Task: estimate the r²SCAN+rVV10 result for ZnBeGe2N4 [I-4].
Answer: net magnetic moment 0.00 μB/formula unit

Q: What does r2SCAN meta-GGA give for Ir1 Ta1 [Pmma, no. 51]?
A: The total magnetic moment is 0.00 μB per formula unit.

Q: What does vdW-DF-C09 give for Fe1 Ni1 Pt2 [P4/mmm, no. 123]?
A: The magnetic moment is 4.73 μB per formula unit.

Task: estimate the r2SCAN meta-GGA result for Hf1 N1 Ti1 [Pmn21, no. 31].
Answer: magnetic moment per formula unit 0.00 μB

Task: estimate the r²SCAN+SOC result for MgFeRh4Al2 [P4/mmm].
Answer: magnetic moment per formula unit 4.45 μB

Q: What does r2SCAN meta-GGA give for Ba2 Cu3 S6 V1 [C2/c, no. 15]?
A: The magnetic moment per formula unit is 0.00 μB.

Q: What does r2SCAN meta-GGA give for Fe3PtSb8 [P2/m]?
A: The total magnetic moment is 0.00 μB/formula unit.

Q: What does r2SCAN meta-GGA give for O18 Pb2 Sn1 Ti3 W3 [P-1, no. 2]?
A: The total magnetic moment is 0.00 μB per formula unit.

Q: What does r²SCAN+U+rVV10 give for Cl8 Cs1 Fe2 Pd1 [C2/m, no. 12]?
A: The total spin moment is 0.00 μB/formula unit.

Task: estimate the DFT (PBE) result for Co1 Si1 Y1 [Pnma, no. 62].
Answer: total magnetic moment per formula unit 0.00 μB

Q: What does HSEsol give for Ag1 Al1 Te4 Zn2 [I-4, no. 82]?
A: The net magnetic moment is 0.00 μB/formula unit.

Task: estimate the r2SCAN meta-GGA result for Fe1 Ga12 U4 [Im-3m, no. 229].
Answer: total magnetic moment 0.00 μB per formula unit

Task: estimate the PBE+U result for As2 Cr1 Cs1 O7 [P-1, no. 2] (remark: another spin order may be lower).
Answer: total magnetic moment 3.00 μB per formula unit

Task: estimate the r2SCAN meta-GGA result for TaGe2 [P6222].
Answer: magnetic moment per formula unit 0.00 μB

Q: What does r²SCAN+rVV10 give for Na4SnS4 (sodium tetrathiostannate) [P-421c, no. 114]?
A: The magnetic moment is 0.00 μB per formula unit.

Task: estimate the r2SCAN meta-GGA result for beta-lithium antimonide.
Answer: total magnetic moment 0.00 μB/formula unit

Q: What does r2SCAN meta-GGA give for Ag1 I1 Mn1 O6 [P312, no. 149]?
A: The net moment is 0.00 μB/formula unit.

Task: estimate the r2SCAN meta-GGA result for HfSiSe (hafnium silicon selenide) [P4/nmm, no. 129].
Answer: total spin moment per formula unit 0.00 μB

Task: estimate the r2SCAN meta-GGA result for As3 Ba2 Ni2 P1 V2 [C2, no. 5] (remark: another spin order may be lower).
Answer: total spin moment 2.20 μB per formula unit

Q: What does r²SCAN+rVV10 give for Ge6 Ni4 Sc5 [Immm, no. 71]?
A: The net moment is 0.00 μB/formula unit.

Task: estimate the r2SCAN meta-GGA result for Cr4 V11 [P42/mnm, no. 136].
Answer: magnetic moment 0.00 μB/formula unit

Task: estimate the HSE06+D3 result for Pb2(BF4)ClF2 [Cm].
Answer: net moment per formula unit 0.00 μB

Task: estimate the LDA (VWN) result for Fe1 Ni3 Pt1 Y1 [P-6m2, no. 187] (remark: another spin order may be lower).
Answer: total magnetic moment per formula unit 3.64 μB

Task: estimate the r²SCAN+rVV10 result for 1T-chromium disulfide.
Answer: magnetic moment per formula unit 2.12 μB